At the band alignment in G0W0 (on r²SCAN's bands) level, the (110) surface of Sc3Si6N11 in P4bm (remark: the crystal distorts in a learned potential) shows a surface G₀W₀ ionization energy (IE) of the lowest-energy facet of 5.29 eV and a surface electron affinity χ at the G_0W_0 level of 1.04 eV.
According to r²SCAN+rVV10, TlHoTe₂ in R3̄m has a tellurium 5p occupation number per atom of 4.5 and a VBM-referenced center of mass of the occupied Te 5p partial DOS of -2.83 eV.
At the r²SCAN + spin-orbit coupling level, CB electrons in ordered Cd₀.₂Zn₀.₈Se in R3m shows a maximum power factor divided by relaxation time at 300 K of 1.4 ×10¹⁰ W/(m K² s), a maximum power factor divided by relaxation time at 600 K of 3.7 ×10¹⁰ W/(m K² s) and a maximum power factor divided by relaxation time at 900 K of 6.7 ×10¹⁰ W/(m K² s).
According to r²SCAN+U+rVV10, NaTlFe₂Cl₈ in C2/m has a d_NN(Fe–Cl) of 2.19 Å, a d_NN(Na–Cl) of 2.72 Å and a d_NN(Tl–Cl) of 3.19 Å.
At the r2SCAN level, La₂Au₃Al in Fmmm shows a calculated electronic band gap of 0.00 eV.
At the r²SCAN+rVV10 with HSE06 band edges level, a Br-for-Se substitution in PdSe₂ in P2₁/c (remark: further charges may be stable) shows a number of unpaired spins in charge state 0 of 1 and a number of unpaired spins in charge state -1 of 0.00.
According to r²SCAN + spin-orbit coupling, C₁₃H₉NO₂ in P2₁ has a SOC-induced valence-band spin splitting of 0.00 meV and a CB spin splitting of 0.00 meV.
At the r²SCAN+rVV10 level, LaPaTe4 in P21/m shows a V_zz at the La nucleus of 2.60 ×10²¹ V/m², an EFG asymmetry parameter η at the La site of 0.50, an abs(C_Q) for La of 13.0 MHz and a max. NQR freq. (La) of 2.71 MHz.
At the r²SCAN+rVV10 shifted to the HSE06 gap level, C₁₁H₆ClO₃P in P1̄ shows a RI at 589 nm (almost normal to the bc plane) of 1.69, a refractive index for 589 nm light polarised at an angle of 5° to the b-axis of 2.13 and a principal refractive index at 589 nm (axis inclined 14° to c) of 2.22.
At the r²SCAN+rVV10 level, a NbB(111)/FeSe₂(010) junction (remark: this method failed a lab check: work of separation) shows a W_sep of 2.16 J m-2.
According to r²SCAN+rVV10, the ZnTe(110)/cubic CdS(110) interface has a band offset VBM(film) − VBM(substrate) of 1.23 eV.
According to r2SCAN, Ca₆Al₇ in R3̄m has a D(E_F) of 0.54 per eV per atom.
At the SCAN+rVV10 level, LiH4WNS4 in I-4 shows an orientationally averaged effective hole mass (harmonic average) of 1.493 m_0.
According to r²SCAN+rVV10, C₁₄H₁₅Br₂NO in P1̄ has a formation energy relative to the convex hull of 197 meV atom⁻¹, a crystal binding energy relative to isolated atoms of 4.77 eV/atom and a ρ of 1.93 g/cm³.
At the r2SCAN level, CsLaIn₂I₆ in R3 (+1.6% biaxial strain in the (0001) plane) shows a wavenumber of the lowest-lying optical phonon at the Brillouin zone centre (negative if imaginary) of 20.62 1/cm, an average electronic part of the relative permittivity of 3.977 and a static refractive index n(0) averaged over directions of 1.994.
At the r2SCAN level, Cu₃CrTe₃S in R3m shows a heat of formation of -0.24 eV/atom.
At the r²SCAN+rVV10 level, Ba₂Mn₂Bi₂O in P6₃/mmc (at 300 K) shows a phonon thermal conductivity of 3.5 W m-1 K-1, an isotopically pure lattice thermal conductivity of 3.5 W m-1 K-1, a lattice thermal conductivity at a crystallite size of 100 nm of 2.3 W m-1 K-1, a lattice contribution to the thermal diffusivity of 2.5 mm²/s, a C_V of 1.38 MJ/(m³ K) and a heat-capacity-weighted anharmonic phonon linewidth as a percentage of frequency of 1.1.
At the r²SCAN + spin-orbit coupling level, holes in Si2SeS3 in Cm shows a maximum power factor divided by relaxation time at 300 K of 12 ×10¹⁰ W/(m K² s), a maximum power factor divided by relaxation time at 600 K of 23 ×10¹⁰ W/(m K² s) and a maximum power factor divided by relaxation time at 900 K of 30 ×10¹⁰ W/(m K² s).
At the r²SCAN+rVV10 level, non-crystalline (Ta₂O₅)₀.₂₇₄(ZrO₂)₀.₄₈₄(TiO₂)₀.₂₄₂ (remark: a learned potential made the glass) shows a mass density of 6.494 g/cm³, a tensile modulus of 105.975 GPa, a ⟨CN_cation⟩ of 6.058, an average bond distance of 2.035 Å and a formation energy per atom of -3.301 eV/atom.
At the r²SCAN+rVV10 level, RhBi3 in Pnma shows a C44 of 15.9 GPa, a C55 of 16.5 GPa and a C66 of 15.1 GPa.
At the r2SCAN level, BaZr(PO₄)₂ in P3̄ shows a volume of 14.6 A^3/atom.
At the r²SCAN+rVV10 level, monolayer WSi2N4 on HfSiS shows an energy per unit area to separate the interface into unrelaxed slabs of 0.319 J m-2, an interface distance d of 3.27 Å, a work function Φ of the contact of 4.75 eV and a vacuum level shift on adding the 2D layer of -0.0772 eV.
At the TASK level, Pd3AgAu4In4 in P3m1 shows a density of electronic states g(E) within roughly 0.4 eV on either side of the Fermi level of 0.302 states/eV per atom.
At the r2SCAN level, Ba3B2Se6 in R-3c shows a shear modulus of 11 GPa and a tensile modulus of 30 GPa.